Calculated properties

When rhombohedral Li2NbOsO6 in R3 is calculated with SevenNet-0 (machine-learned potential), the unit-cell volume (hexagonal axes, Z = 3) is 321.5 Å³ and the volume per atom is 10.72 Å³.
We ran PET-OMAD-S+D3(BJ) (machine-learned potential) on zinc-blende ZnSe and found that its unit-cell volume (8 atoms) is 173.3 Å³ and its volume per atom is 21.66 Å³.
We ran HSEsol on monoclinic BaIn4Se7 in Pc and found that its unit-cell volume (Z = 2) is 723.4 Å³.
We ran DFT (PBEsol) on orthorhombic TbMoSi in Pmmn and found that its unit-cell volume (6 atoms) is 113.3 Å³.
When tetragonal ordered BaSe0.5S0.5 in P4/mmm is calculated with DFT (PBEsol), the unit-cell volume (4 atoms) is 133.8 Å³ and the volume per atom is 33.46 Å³.
We ran HISS on monoclinic In5P3As2 in C2 and found that its unit-cell volume is 524.5 Å³, its number of formula units Z is 2 and its volume per atom is 26.22 Å³.
We ran r2SCAN meta-GGA on orthorhombic PbZrO3 in Amm2 and found that its unit-cell volume (10 atoms) is 146.7 Å³ and its volume per atom is 14.67 Å³.
We ran r2SCAN meta-GGA on FrOCN in Ima2 and found that its unit-cell volume (16 atoms) is 363.7 Å³.